Calculated properties

WC predicts that zinc-blende ZnSe [F-43m] has a unit-cell volume of 183.5 Å³, a number of atoms in the cell of 8 and a volume per atom of 22.93 Å³.
RPBE predicts that scheelite-type PbWO4 [I41/a] has a unit cell volume (Z = 4) of 395.5 Å³.
LDA predicts that ordered Al2S1.5Se1.5 [P2/m] has a cell volume V (10 atoms) of 196.5 Å³ and a volume per atom of 19.65 Å³.
r2SCAN gives TaHfN2 [P3m1] a unit cell volume (12 atoms) of 166.0 Å³.
r2SCAN predicts that Zr2CN [Pmma] has a unit cell volume of 100.4 Å³ and a number of formula units Z of 2.
r2SCAN+rVV10 gives ordered W0.75Mo0.25S2 [P-6m2] a unit cell volume of 217.3 Å³ and a number of atoms in the cell of 12.
r2SCAN predicts that Sr2ScO3 [Immm] has a cell volume (Z = 2) of 176.0 Å³ and a volume per atom of 14.67 Å³.
GFN1-xTB (tight binding) gives W2SSe3 [P3m1] a volume of the conventional unit cell of 109.9 Å³, a number of formula units Z of 1 and a volume per atom of 18.32 Å³.
PBEsol predicts that epsilon1-copper germanide [Pmmn] has a volume of the unit cell of 97.76 Å³ and a number of atoms in the cell of 8.
PBE+D3 predicts that La2ZrS5 [Pnma] has a unit cell volume (32 atoms) of 680.6 Å³.
rVV10 predicts that Mg3CdHf4Ni6 [Pm] has a unit cell volume of 237.6 Å³, a number of atoms in the cell of 14 and a volume per atom of 16.97 Å³.
r2SCAN+rVV10 predicts that HfAs2S2 [P-3m1] has a unit cell volume of 118.0 Å³ and a number of formula units Z of 1.
r2SCAN+D3(BJ) predicts that ScNbSe2Te2 [P-6m2] has a volume of the conventional unit cell of 155.2 Å³ and a number of formula units Z of 1.
HSE06 predicts that NaCa2AlS4 [I-42m] (remark: doubtful: it relaxed to a cell whose proportions differ from the given one's by over 8%) has a volume of the conventional unit cell of 428.0 Å³ and a number of atoms in the cell of 16.
PET-OMat-S+D3(BJ) (machine-learned potential) predicts that NaAlSe2 [I-42d] (remark: doubtful: it relaxed to a cell whose proportions differ from the given one's by over 8%) has a conventional cell volume (Z = 4) of 403.8 Å³ and a volume per atom of 25.24 Å³.
r2SCAN+rVV10 predicts that NaAg2ScBr6 [R3] has a unit cell volume (hexagonal axes, 30 atoms) of 817.5 Å³.
r2SCAN gives Ta2Ir5RuGe4 [I4/mmm] a conventional cell volume (24 atoms) of 350.8 Å³.
r2SCAN gives SnCdTeSe [P4/mmm] a unit-cell volume (4 atoms) of 110.7 Å³ and a volume per atom of 27.66 Å³.
r2SCAN+D4 predicts that Ge2HS4Cl [P1] has a conventional cell volume of 183.5 Å³ and a number of atoms in the cell of 8.
r2SCAN+rVV10 predicts that Hg6As2IBr2 [P-1] has a unit cell volume (Z = 1) of 340.1 Å³.
r2SCAN gives MgSnSi2O6 [C2/c] a unit cell volume (40 atoms) of 528.0 Å³ and a volume per atom of 13.20 Å³.
HSEsol predicts that CoCuPt8 [Cmmm] (remark: doubtful) has a volume of the unit cell of 286.0 Å³ and a number of formula units Z of 2.
PET-OMat-S (machine-learned potential) gives GaSc4N5 [R-3m] a unit cell volume (hexagonal axes) of 335.5 Å³ and a number of formula units Z of 3.
HSE06 predicts that Mo6B3C [Amm2] has a unit-cell volume of 220.8 Å³, a number of atoms in the cell of 20 and a volume per atom of 11.04 Å³.
HSE06 predicts that W2VMo3Cr2 [I4mm] has a unit cell volume (Z = 2) of 227.1 Å³.
SevenNet-0 (machine-learned potential) gives Li4Ta3NbO12 [Im-3m] a unit cell volume of 500.8 Å³, a number of atoms in the cell of 40 and a volume per atom of 12.52 Å³.
B3LYP+SOC gives BeZnSeTe [R3m] a unit cell volume (hexagonal axes) of 574.0 Å³ and a number of formula units Z of 6.
LDA gives Hg4CdS5 [I-4m2] a unit-cell volume (20 atoms) of 489.1 Å³.
PBEsol predicts that In4Al3N7 [R3m] has a unit cell volume (hexagonal axes) of 557.5 Å³ and a number of formula units Z of 3.
MACE-MPA-0 (machine-learned potential) gives In3NSb2 [I-4m2] a unit cell volume (Z = 2) of 333.1 Å³.
r2SCAN gives DyGaO3 (dysprosium orthogallate) [Ia-3] a unit-cell volume of 1954 Å³, a number of atoms in the cell of 160 and a volume per atom of 12.21 Å³.
PBEsol gives TiNbN2 [P4/mmm] a volume of the unit cell of 39.81 Å³ and a number of formula units Z of 1.